According to r2SCAN+rVV10 with HSE06 band edges, antisite S on the Se sublattice in Ag2SnSe2S [Cmc2_1, No. 36] (at the defect's most favorable μ limit) has a defect formation energy E^f for a mid-gap Fermi level of 0.07 eV.

According to r2SCAN with HSE06 band edges, Sr replacing K in KBaYSi2O7 [P2_1/c, No. 14] (at the defect's most favorable μ limit) (remark: further charges may be stable) has a defect formation energy E^f for a mid-gap Fermi level of -0.65 eV.